DFT results

Y2N(0001) (R-3m) by r²SCAN+rVV10 => surface energy 1.2 J/m2
Ga3OCl5(10-1) (P21/c) by r²SCAN+rVV10 (remark: perhaps lowered by a distortion) => surface energy 0.1 J/m2
Pd7Ga3(010) (C2/m), Pd7Ga3-terminated, with Pd7Ga3 beneath by r2SCAN => surface energy 1.6 J/m2
Ag2SnTeS2(121) (Imm2) by r²SCAN+rVV10 (remark: may be polar) => surface energy 0.5 J/m2
MgCoZn12 (C2/m), (110) surface, 11.7 Å film by HSE06 (remark: doubtful: it includes the strain energy of another functional's geometry) => surface energy 1.1 J/m2
Mn3O5(OH) (Cm), (401) surface by r2SCAN (remark: may be polar) => surface energy 0.8 J/m2
BeSnP2 (I-42d), (111) surface by r2SCAN (remark: may be polar) => surface energy 1.1 J/m2
Zr3Nb2Ga3(10-11) (P63/mcm) by r2SCAN => surface energy 2.2 J/m2
Ti4Ta5O(100) (Immm) by r2SCAN => surface energy 2.2 J/m2
Pb2SnSSe2(11-20) (P-3m1), 6.3 Å thick film by HSE06 (remark: doubtful: it includes the strain energy of another functional's geometry) => surface energy 0.5 J/m2
Ca2BiF(001) (P21/c), 3.4 Å thick film by HSE06 => surface energy 0.4 J/m2
Na4Pd2O (C2/c), (010) surface by PBEsol => surface energy 0.3 J/m2